Computed values

Formula & Symmetry & System & Functional & Remark & Result \\
\hline
Sr2Ca2MgCdP4 & Cm & - & r2SCAN & - & minimum distance from Sr to its nearest neighbors 3.044 Å; maximum first-shell bond length around strontium 3.224 Å \\
β-silicon nitride & P63/m, #176 & Al_Si-C_Si associate & HSE06 & - & acceptor level (1-/0) above Ev 1.35 eV; acceptor level (1-/0) below Ec 4.42 eV; double acceptor level (2-/1-) above Ev 4.60 eV; double acceptor level (2-/1-) below Ec 1.17 eV; triple acceptor level (3-/2-) above Ev 4.68 eV; triple acceptor level (3-/2-) below Ec 1.10 eV \\
Sr2CaBiO6 & C2/m & - & r2SCAN & - & saturation magnetisation μ_0M_s 0.076 T; spin polarisation at the Fermi level -99 % \\
Ag2PbCl6 & C2/c, #15 & - & r²SCAN+rVV10 & - & N_4d(EF) of Ag in states/(eV·Ag atom) 0.19; N_6s(EF) of Pb in states/(eV·Pb atom) 0.008; N_6p(EF) of Pb in states/(eV·Pb atom) 0.008; N_3p(EF) of Cl in states/(eV·Cl atom) 0.13 \\
HoCd2 & P6/mmm & - & r2SCAN & - & bulk modulus B0 64 GPa \\
amorphous B45N45H10 at 2.559 g/cm³ & - & - & r²SCAN+rVV10 & a learned potential made the glass & harmonic vibrational heat capacity per unit mass at 500 K 1.39 J g⁻¹ K⁻¹; harmonic vibrational heat capacity per unit mass at 600 K 1.56 J g⁻¹ K⁻¹ \\
Mg6NiBi2 & P-62m & - & r2SCAN & - & ωp 4.14 eV; root-mean-square Fermi velocity 11.2 ×10⁵ m/s; ρ·λ 33.5 ×10⁻¹⁶ Ω m²; smallest principal plasma frequency 1.03 eV; ħω_p (max) 7.03 eV; ρ × λ (best axis) 11.8 ×10⁻¹⁶ Ω m² \\
CsCl-type RuSi & Pm-3m & dilute Rh solute & r2SCAN & it replaces Ru & dissolution enthalpy under solute-saturated conditions 0.73 eV; solute relaxation volume 1.3 Å³ per solute atom \\